Ca1 Zn5 Zr4 [P4/mmm, No. 123] | PBEsol | cell volume V (10 atoms) 187.4 Å³
full-Heusler Ru2VSi | rVV10 | cell volume V 212.8 Å³ | number of atoms in the cell 16 | volume per atom 13.30 Å³
Al6 As2 N3 Sb1 [Cm, No. 8] | PBEsol | cell volume V (24 atoms) 391.4 Å³
CuAlW2O8 [P2] | PBE | cell volume V (Z = 1) 128.6 Å³
B3 In1 N4 [P3m1, No. 156] | PBE | cell volume V (Z = 1) 64.51 Å³
Br3 Cl3 La2 [Pm, No. 6] | PET-MAD-S 1.6 (machine-learned potential) | cell volume V 233.0 Å³ | number of formula units Z 1
Cd1 Mg1 O6 Zn4 [P3m1, No. 156] | HSE06 | cell volume V (12 atoms) 152.0 Å³
Cu1 Ni1 [Cmmm, No. 65] | SevenNet-0 (machine-learned potential) | cell volume V 45.23 Å³ | number of atoms in the cell 4 | volume per atom 11.31 Å³
Cu1 O4 Tc1 [I-4, No. 82] | r2SCAN+U | cell volume V 243.8 Å³ | number of atoms in the cell 12
Br2 Cl1 U1 [P2_1/m, No. 11] | r2SCAN+rVV10 | cell volume V (Z = 2) 228.2 Å³
Al2 O6 Ti1 Y1 [R32, No. 155] | MACE-MPA-0 (machine-learned potential) | cell volume V (hexagonal axes, 30 atoms) 298.3 Å³
dicobalt carbide [Pnnm, No. 58] | PBE | cell volume V (6 atoms) 54.63 Å³
Al2 Au1 Cu9 [P-3m1, No. 164] | r2SCAN | cell volume V 149.5 Å³ | number of formula units Z 1
Au1 Ca1 Ge1 Zn2 [I4mm, No. 107] | r2SCAN+SOC | cell volume V (10 atoms) 192.0 Å³
LaScZn2Ga2 [P-3m1] | r2SCAN | cell volume V 121.1 Å³ | number of formula units Z 1
Al2 Ba4 Hf2 O11 [Cm, No. 8] | r2SCAN | cell volume V 568.1 Å³ | number of atoms in the cell 38 | volume per atom 14.95 Å³
Cu3 Pt1 Sn4 Th2 [P-4m2, No. 115] | PBE | cell volume V (Z = 1) 216.5 Å³
Ba2 Mg1 O3 [P-3m1, No. 164] | r2SCAN | cell volume V (6 atoms) 101.5 Å³
Li2 Nb3 O3 [Pmma, No. 51] | r2SCAN | cell volume V (16 atoms) 176.8 Å³
rock-salt barium monotelluride | B3LYP | cell volume V 366.7 Å³ | number of atoms in the cell 8 | volume per atom 45.84 Å³
Ir1 Y3 [Cmcm, No. 63] | PBEsol | cell volume V 414.3 Å³ | number of atoms in the cell 16
Mn1 Nb2 O9 Sr3 [P321, No. 150] | r2SCAN+U | cell volume V (15 atoms) 198.5 Å³ | volume per atom 13.23 Å³
Al4 Rh2 V1 [I4/mmm, No. 139] | r2SCAN | cell volume V (Z = 2) 196.4 Å³
cesium tetrahydroborate [F-43m, No. 216] | r2SCAN | cell volume V (Z = 4) 394.9 Å³ | volume per atom 16.45 Å³
Al3 Zr2 [Fdd2, No. 43] | HSE06 | cell volume V (Z = 8) 741.3 Å³
Y11Al23Ge2N36 [P1] | r2SCANh | cell volume V 888.5 Å³ | number of formula units Z 1
Cl6 Rb2 Sc1 Tl1 [P4/mmm, No. 123] | PET-OMat-S (machine-learned potential) | cell volume V 345.8 Å³ | number of formula units Z 1 | volume per atom 34.58 Å³
Rb2BiSbO4 [C2] | r2SCAN | cell volume V 338.5 Å³ | number of formula units Z 2 | volume per atom 21.15 Å³
In3BSb4 [I-42m] | r2SCAN | cell volume V 480.7 Å³ | number of atoms in the cell 16
Ba2 Br1 Cl1 H2 O2 [P3m1, No. 156] | r2SCAN | cell volume V 183.4 Å³ | number of formula units Z 1 | volume per atom 22.92 Å³
B2 nickel monoaluminide [Pm-3m, No. 221] | LDA | cell volume V 22.76 Å³ | number of atoms in the cell 2
Cu1 F2 O2 Pb2 [Fmmm, No. 69] | r2SCAN | cell volume V 422.4 Å³ | number of formula units Z 4